First-principles data

Within r²SCAN, Cd3Zn3S2Se4 [Pm] (+0.8% biaxial strain in the (001) plane) is found to have a first-shell Cd bond distance (max.) of 2.661 angstrom and a strain component in the direction normal to (001) of -0.599 %.